Computed values

When Ga3AsBi2 (space group P4/mmm) is calculated with PET-OMAD-S (machine-learned potential), the V/N is 22.6 Å³ per atom.
When CaRhP (space group P213) is calculated with r2SCAN, the V/N is 19.6 Å³ per atom.
When LaTiBN (space group P4/nmm) is calculated with LDA (remark: doubtful), the V/N is 14.4 Å³ per atom.
When V2PdSi2 (space group P4/mbm) is calculated with SevenNet-l3i5 (machine-learned potential), the V/N is 13.6 Å³ per atom.
When TiRuFeGe (space group F-43m) is calculated with HSE06, the V/N is 12.8 Å³ per atom.
When Ca6Sc2O (space group Fm-3m) is calculated with r2SCAN+D3(BJ)-ATM, the V/N is 30.7 Å³ per atom.
When La4PdC (space group C2/c) is calculated with r2SCAN, the V/N is 28.9 Å³ per atom.
When V3O7 (trivanadium heptoxide) (space group Pmmn) is calculated with r2SCAN+U+rVV10, the V/N is 12.1 Å³ per atom.